DFT results

When Sr2ScSnO6 in Fm-3m, no. 225 is calculated with r2SCAN, the Sc 3d orbital occupancy per atom is 1.3, the EF-referenced center of mass of the occupied Sc 3d partial DOS is -2.38 eV, the Sn 5s orbital occupancy per atom is 0.6, the EF-referenced center of mass of the occupied Sn 5s partial DOS is -5.88 eV, the Sn 5p orbital occupancy per atom is 0.9 and the EF-referenced center of mass of the occupied Sn 5p partial DOS is -3.48 eV.
We ran r²SCAN+U on Zn2FeAl3O8 in R-3m and found that its Zn 3d orbital occupancy per atom is 9.9, its occupied Zn 3d band center relative to the valence band maximum is -4.48 eV, its Fe 3d orbital occupancy per atom is 5.6, its occupied Fe 3d band center relative to the valence band maximum is -5.77 eV, its Al 3p orbital occupancy per atom is 0.7 and its occupied Al 3p band center relative to the valence band maximum is -4.35 eV.
We ran r2SCAN on Y4W2Al3C3 in C2/c, no. 15 and found that its C 2p orbital occupancy per atom is 3.2 and its EF-referenced center of mass of the occupied C 2p partial DOS is -3.43 eV.
When V4MnFe in C2/m, no. 12 is calculated with r2SCAN, the V 3d orbital occupancy per atom is 4.0, the EF-referenced center of mass of the occupied V 3d partial DOS is -1.77 eV, the Mn 3d orbital occupancy per atom is 5.9, the EF-referenced center of mass of the occupied Mn 3d partial DOS is -2.24 eV, the Fe 3d orbital occupancy per atom is 6.8 and the EF-referenced center of mass of the occupied Fe 3d partial DOS is -2.69 eV.
We ran r²SCAN+rVV10 on C14H16N8O4Pt in P-1, no. 2 and found that its Pt 5d orbital occupancy per atom is 7.9, its occupied Pt 5d band center relative to the valence band maximum is -3.90 eV, its C 2p orbital occupancy per atom is 2.7, its occupied C 2p band center relative to the valence band maximum is -5.11 eV, its O 2p orbital occupancy per atom is 4.7 and its occupied O 2p band center relative to the valence band maximum is -3.43 eV.
We ran r2SCAN on Pd3PtIn4 in R-3m, no. 166 and found that its Pd 4d orbital occupancy per atom is 9.4, its EF-referenced center of mass of the occupied Pd 4d partial DOS is -3.33 eV, its Pt 5d orbital occupancy per atom is 9.1, its EF-referenced center of mass of the occupied Pt 5d partial DOS is -3.53 eV, its In 5s orbital occupancy per atom is 1.0 and its EF-referenced center of mass of the occupied In 5s partial DOS is -6.92 eV.
When Tl4TeSe2 in Cmcm, no. 63 is calculated with r²SCAN+rVV10, the Tl 6s orbital occupancy per atom is 1.7, the EF-referenced center of mass of the occupied Tl 6s partial DOS is -5.28 eV, the Tl 6p orbital occupancy per atom is 1.2, the Te 5s orbital occupancy per atom is 1.7, the EF-referenced center of mass of the occupied Te 5s partial DOS is -11.06 eV and the Te 5p orbital occupancy per atom is 4.2.
When NaHg2 in P6/mmm, no. 191 is calculated with r2SCAN, the Hg 5d orbital occupancy per atom is 10 and the EF-referenced center of mass of the occupied Hg 5d partial DOS is -7.47 eV.
When ordered Hf1.5Zr0.5Pd in P4mm, no. 99 is calculated with r2SCAN, the Hf 5d orbital occupancy per atom is 3.0, the EF-referenced center of mass of the occupied Hf 5d partial DOS is -1.87 eV, the Zr 4d orbital occupancy per atom is 3.1, the EF-referenced center of mass of the occupied Zr 4d partial DOS is -1.69 eV, the Pd 4d orbital occupancy per atom is 9.2 and the EF-referenced center of mass of the occupied Pd 4d partial DOS is -3.90 eV.
We ran r2SCAN on Ca3BN3 in P63/m, no. 176 and found that its B 2p orbital occupancy per atom is 1.3, its occupied B 2p band center relative to the valence band maximum is -3.44 eV, its N 2p orbital occupancy per atom is 4.6 and its occupied N 2p band center relative to the valence band maximum is -1.74 eV.
We ran r2SCAN on BaLa2(Te3O8)(TeO3)2 in C2/c, no. 15 and found that its Te 5s orbital occupancy per atom is 1.3, its occupied Te 5s band center relative to the valence band maximum is -8.07 eV, its Te 5p orbital occupancy per atom is 2.0, its occupied Te 5p band center relative to the valence band maximum is -4.09 eV, its O 2p orbital occupancy per atom is 5.0 and its occupied O 2p band center relative to the valence band maximum is -2.38 eV.
We ran r²SCAN+rVV10 on Tl2BiSbSe4 in Imma and found that its Sb 5s orbital occupancy per atom is 1.9, its EF-referenced center of mass of the occupied Sb 5s partial DOS is -8.67 eV, its Sb 5p orbital occupancy per atom is 2.4, its Se 4p orbital occupancy per atom is 4.5 and its EF-referenced center of mass of the occupied Se 4p partial DOS is -2.95 eV.
When YSeS in P21/c is calculated with r2SCAN, the Y 4d orbital occupancy per atom is 1.8, the Se 4p orbital occupancy per atom is 4.3, the EF-referenced center of mass of the occupied Se 4p partial DOS is -4.13 eV, the S 3p orbital occupancy per atom is 4.8 and the EF-referenced center of mass of the occupied S 3p partial DOS is -3.62 eV.
When LiCrGeO4 in Imma, no. 74 is calculated with r²SCAN+U, the Cr 3d orbital occupancy per atom is 4.1, the occupied Cr 3d band center relative to the valence band maximum is -2.01 eV, the Ge 4s orbital occupancy per atom is 0.6, the occupied Ge 4s band center relative to the valence band maximum is -8.06 eV, the Ge 4p orbital occupancy per atom is 0.9 and the occupied Ge 4p band center relative to the valence band maximum is -5.35 eV.
We ran r²SCAN+rVV10 on CsPaS3 in Pm-3m, no. 221 and found that its Cs 5p orbital occupancy per atom is 6.0, its occupied Cs 5p band center relative to the valence band maximum is -7.27 eV, its Pa 6d orbital occupancy per atom is 2.8, its Pa 5f orbital occupancy per atom is 1.7, its occupied Pa 5f band center relative to the valence band maximum is -1.53 eV and its S 3p orbital occupancy per atom is 4.5.
We ran r2SCAN on Ca2Pd4Ge3Sb in P-4m2, no. 115 and found that its Pd 4d orbital occupancy per atom is 9.3, its EF-referenced center of mass of the occupied Pd 4d partial DOS is -3.61 eV, its Ge 4s orbital occupancy per atom is 1.6, its EF-referenced center of mass of the occupied Ge 4s partial DOS is -8.75 eV, its Ge 4p orbital occupancy per atom is 3.1 and its EF-referenced center of mass of the occupied Ge 4p partial DOS is -3.24 eV.